DFT results

Ba2Cu2SeSF2 (P4mm) | r2SCAN shifted to the HSE06 gap | calculated onset above band gap 0.23 eV | onset of direct absorption at 10 per μm 3.49 eV | direct absorption at 589 nm 0.00 per μm | efficiency of an ideal solar cell 0.5 μm thick by direct absorption 6.1 %
MgGa2Se2Te2 (No. 5), Li incorporated on the Mg sublattice, 1 in 5 | r²SCAN | substitution energy 1.0 eV
Sc-Rh-Zn compound Sc2Rh2Zn (No. 15) | r²SCAN | electrons per atom (filled shells, Sc 3d) 1.8 | band centre from the Fermi level (filled shells, Sc 3d) -2.28 eV | electrons per atom (filled shells, Rh 4d) 8.5 | band centre from the Fermi level (filled shells, Rh 4d) -2.60 eV | electrons per atom (filled shells, Zn 3d) 9.9 | band centre from the Fermi level (filled shells, Zn 3d) -7.28 eV
calcium copper oxide (CaCu6O8) (No. 225) | PBEsol+DMFT at 600 K | magnetic ions' share of the states at the poorer edge of the gap by DMFT, taken as 0 if there is no gap or a wide band sets it 0.00 %